| compound | space group | method | result |
|---|---|---|---|
| C₁₇H₁₉NO₂ | P2₁ | r2SCAN+rVV10 | elastic constant (C44) 10.8 GPa; elastic constant (C55) 5.2 GPa; elastic constant (C66) 7.0 GPa; elastic constant (C15) 1.1 GPa; elastic constant (C25) -1.0 GPa; elastic constant (C35) 2.1 GPa |
| MgRh4Zn7 | P-1 | r2SCAN meta-GGA | resistivity times mean free path along worst axis 22.2 ×10⁻¹⁶ Ω m² |
| ScAl₃ | R-3m | HSEsol | calculated band gap 0.00 eV |
| GdCo₃Ga₂ | P6/mmm | r2SCAN meta-GGA | net moment 0.66 μB per atom |
| Ta₂NbMo₅ | I4/mmm | r2SCAN meta-GGA | field gradient Vzz (Ta) 1.71 ×10²¹ V/m²; field gradient's asymmetry (Ta) 0.00; quadrupole coupling size (Ta) 131 MHz; highest NQR line (Ta) 28.0 MHz; field gradient Vzz (Nb) -1.81 ×10²¹ V/m²; field gradient's asymmetry (Nb) 0.00 |
| BaAu₂P₄(001) [Fddd] on a lanthanum niobate (010) [C2/c] substrate | - | r2SCAN+rVV10 | shortest distance across 1.72 Å |
| La₂Ir₂Zn | C2/c | r2SCAN meta-GGA | energy of formation -0.73 eV per atom |
| Y2CoCu | P21/m | r2SCAN meta-GGA | quadrupole coupling size (Cu) 15.2 MHz; highest NQR line (Cu) 7.59 MHz |